First-principles data

triclinic Ni₃₇Os₂O₄₀(001) [P-1], on: cation / r2SCAN+U / E_ads (CO, metal/metalloid ion site): -3.61 eV